r2SCAN with spin–orbit coupling gives holes in LaAgSnTe3 (P2_1/m) (remark: The undoped crystal's own electrons and holes change the coefficient by 10 μV/K or more up to 10¹⁸ per cm³ at 900 K, and the second set's often at heavier doping and lower temperature too. Those values hang on the gap, and on giving electrons and holes the same relaxation time. r2SCAN usually makes a gap too narrow. HSE06 gives these bands a gap of 1.11 eV) a largest ratio of power factor to scattering time at 300 K of 3.4 ×10¹⁰ W/(m K² s), a largest ratio of power factor to scattering time at 600 K of 8.3 ×10¹⁰ W/(m K² s) and a largest ratio of power factor to scattering time at 900 K of 14 ×10¹⁰ W/(m K² s).
r2SCAN with spin–orbit coupling gives holes in brannerite CdV2O6 a maximum power factor divided by relaxation time at 300 K with a Seebeck coefficient magnitude of at least 100 μV/K of 15 ×10¹⁰ W/(m K² s).
r2SCAN with spin–orbit coupling predicts that holes in ZrNiGe (Pnma) (remark: The undoped crystal's own electrons and holes change the coefficient by 10 μV/K or more up to 10²¹ per cm³ at 300 K, up to 10²¹ at 600 K and up to 10²¹ at 900 K, and the second set's often at heavier doping and lower temperature too. Those values, of which some even have their sign reversed, hang on the overlap, and on giving electrons and holes the same relaxation time. HSE06 gives these bands no gap) has a largest ratio of power factor to scattering time at 300 K of 2.4 ×10¹⁰ W/(m K² s) and a largest ratio of power factor to scattering time at 600 K of 0.49 ×10¹⁰ W/(m K² s).
r2SCAN with spin–orbit coupling gives holes in KGeON (Pca2_1) a largest ratio of power factor to scattering time at 300 K of 7.4 ×10¹⁰ W/(m K² s), a largest ratio of power factor to scattering time at 600 K of 18 ×10¹⁰ W/(m K² s) and a largest ratio of power factor to scattering time at 900 K of 22 ×10¹⁰ W/(m K² s).
r2SCAN with spin–orbit coupling predicts that electrons in RbSbS2 (P-1) has a largest ratio of power factor to scattering time at 300 K of 18 ×10¹⁰ W/(m K² s), a largest ratio of power factor to scattering time at 600 K of 36 ×10¹⁰ W/(m K² s) and a largest ratio of power factor to scattering time at 900 K of 48 ×10¹⁰ W/(m K² s).
HSE06 with spin–orbit coupling predicts that holes in HgZnS2 (P-4m2) has a largest ratio of power factor to scattering time at 300 K of 8.4 ×10¹⁰ W/(m K² s), a largest ratio of power factor to scattering time at 600 K of 30 ×10¹⁰ W/(m K² s) and a largest ratio of power factor to scattering time at 900 K of 60 ×10¹⁰ W/(m K² s).
HSE06 with spin–orbit coupling predicts that holes in Sr3P6O6N8 (P-3) has a largest ratio of power factor to scattering time at 300 K of 9.4 ×10¹⁰ W/(m K² s), a largest ratio of power factor to scattering time at 600 K of 17 ×10¹⁰ W/(m K² s) and a largest ratio of power factor to scattering time at 900 K of 23 ×10¹⁰ W/(m K² s).
r2SCAN with spin–orbit coupling gives electrons in MgB4 (Pnma) (remark: The undoped crystal's own electrons and holes change the coefficient by 10 μV/K or more up to 10¹⁹ per cm³ at 600 K and up to 10¹⁹ at 900 K, and the second set's often at heavier doping and lower temperature too. Those values, of which some even have their sign reversed, hang on the gap, and on giving electrons and holes the same relaxation time. r2SCAN usually makes a gap too narrow. HSE06 gives these bands a gap of 0.67 eV) a largest ratio of power factor to scattering time at 300 K of 19 ×10¹⁰ W/(m K² s), a largest ratio of power factor to scattering time at 600 K of 44 ×10¹⁰ W/(m K² s) and a largest ratio of power factor to scattering time at 900 K of 68 ×10¹⁰ W/(m K² s).
r2SCAN with spin–orbit coupling predicts that electrons in KLiTe (P4/nmm) has a largest ratio of power factor to scattering time at 300 K of 4.8 ×10¹⁰ W/(m K² s), a largest ratio of power factor to scattering time at 600 K of 22 ×10¹⁰ W/(m K² s) and a largest ratio of power factor to scattering time at 900 K of 48 ×10¹⁰ W/(m K² s).
r2SCAN with spin–orbit coupling predicts that holes in ScSe2 (C2/m) (remark: The undoped crystal's own electrons and holes change the coefficient by 10 μV/K or more up to 10¹⁹ per cm³ at 600 K and up to 10¹⁹ at 900 K, and the second set's often at heavier doping and lower temperature too. Those values hang on the gap, and on giving electrons and holes the same relaxation time. r2SCAN usually makes a gap too narrow. HSE06 gives these bands a gap of 0.87 eV) has a maximum power factor divided by relaxation time at 600 K with a Seebeck coefficient magnitude of at least 100 μV/K of 17 ×10¹⁰ W/(m K² s).
HSE06 with spin–orbit coupling gives electrons in CoGeS (P2_1/c) a largest ratio of power factor to scattering time at 300 K of 23 ×10¹⁰ W/(m K² s), a largest ratio of power factor to scattering time at 600 K of 50 ×10¹⁰ W/(m K² s) and a largest ratio of power factor to scattering time at 900 K of 72 ×10¹⁰ W/(m K² s).
HSE06 with spin–orbit coupling predicts that holes in Ba5Se4S (Immm) has a largest ratio of power factor to scattering time at 300 K of 9.9 ×10¹⁰ W/(m K² s), a largest ratio of power factor to scattering time at 600 K of 29 ×10¹⁰ W/(m K² s) and a largest ratio of power factor to scattering time at 900 K of 48 ×10¹⁰ W/(m K² s).